{"formula": "Al2In4PAs5", "sg": "P1, no. 1", "xc": "r2SCAN meta-GGA", "conventional cell volume (Z = 1) [Å³]": 311.5, "volume per atom [Å³]": 25.96}
{"formula": "HfTi3In2Al2", "sg": "I4mm, no. 107", "xc": "r2SCAN meta-GGA", "unit cell volume (16 atoms) [Å³]": 289.7, "volume per atom [Å³]": 18.11}
{"formula": "InAl2As3", "sg": "Cmc21, no. 36", "xc": "DFT (PBE)", "volume of the conventional unit cell (24 atoms) [Å³]": 607.5}
{"formula": "Ti3BeN", "sg": "Cmcm, no. 63", "xc": "r2SCAN meta-GGA", "unit cell volume [Å³]": 250.8, "number of atoms in the cell": 20}
{"formula": "Co2AlSi", "sg": "Fm-3m, no. 225", "xc": "r2SCAN meta-GGA", "unit cell volume (16 atoms) [Å³]": 172.8}
{"formula": "Sr3Bi2Se4Te2", "sg": "R-3m", "xc": "HSE06+D3(BJ)", "volume of the conventional unit cell (hexagonal axes, Z = 3) [Å³]": 988.8}
{"formula": "Mn3Co4Rh2Ge3", "sg": "P-3m1, no. 164", "xc": "r2SCAN meta-GGA", "volume of the conventional unit cell (Z = 1) [Å³]": 148.4, "volume per atom [Å³]": 12.37}
{"formula": "reidite (ZrSiO4)", "sg": "I41/a", "xc": "r2SCAN meta-GGA", "conventional cell volume [Å³]": 236.5, "number of atoms in the cell": 24, "volume per atom [Å³]": 9.855}